First-principles data

1. B5CN4 in Pmma: DFT (r2SCAN) cell volume 120.8 Å³, number of formula units Z 2
2. VKF2Cl2 in No. 123: PET-OMat-S (machine-learned potential) cell volume (6 atoms) 129.6 Å³
3. Fe2TaSc in No. 225: SevenNet-l3i5 (machine-learned potential) cell volume 233.0 Å³, number of atoms in the cell 16
4. Y3SiTe2 in No. 71: r2SCAN+rVV10 cell volume (12 atoms) 334.2 Å³, volume per atom 27.85 Å³
5. ZnCuNiZr in No. 216: DFT (r2SCAN) cell volume 228.2 Å³, number of atoms in the cell 16, volume per atom 14.26 Å³
6. Lu5Si3 in No. 193: DFT (r2SCAN) cell volume (Z = 2) 355.8 Å³
7. Al3GaAs4 in No. 6: DFT (PBEsol) cell volume (8 atoms) 182.9 Å³
8. Ti2SiO6 in No. 1: DFT (r2SCAN) cell volume 895.7 Å³, number of atoms in the cell 72
9. AlCuCl4 in No. 10: PET-OMat-S+D3(BJ) (machine-learned potential) cell volume 123.3 Å³, number of atoms in the cell 6
10. PtNiCoTa in No. 216: hybrid DFT (HSE06) cell volume 209.4 Å³, number of atoms in the cell 16
11. Ti8SrS16 in No. 164: r2SCAN+rVV10 cell volume (25 atoms) 523.5 Å³
12. GeSc2Se2Te2 in No. 44: DFT (PBEsol) cell volume 355.0 Å³, number of formula units Z 2
13. CrO(PO4) in Pnma: r2SCAN+U+rVV10 cell volume 322.8 Å³, number of atoms in the cell 28
14. ScRhNiCd in F-43m: vdW-DF-cx cell volume (Z = 4) 248.0 Å³, volume per atom 15.50 Å³
15. Cd8SSe4Te3 in No. 156: Stillinger-Weber (force field) cell volume 472.8 Å³, number of formula units Z 1
16. BiAs3Se6 in No. 11: r2SCAN+rVV10 cell volume 514.0 Å³, number of atoms in the cell 20